Computed values

We ran r2SCAN on CrFe₄Pd (space group F4̄3m) and found that its net moment per formula unit is 15.26 μB.

We ran PBE+U on Gd₈O₈S₃Te (space group P4/mmm) and found that its net moment per formula unit is 0.00 μB.

We ran r2SCAN on ZnSnF6 (space group Pn-3) and found that its net moment per formula unit is 0.00 μB.

We ran r2SCAN+U on NiMoO₄ (space group I4₁md) and found that its net moment per formula unit is 2.00 μB.

We ran rev-vdW-DF2 on Li₂SrPbO₄ (space group I4̄2m) and found that its net moment per formula unit is 0.00 μB.

We ran r2SCAN+U on KLaFe12O20 (space group F23) and found that its net moment per formula unit is 0.00 μB.

We ran r2SCAN on KNO₂ (space group Imm2) and found that its net moment per formula unit is 0.00 μB.

When Ba₂MnFeO₆ (space group C2) is calculated with r2SCAN+U, the net moment per formula unit is 0.00 μB.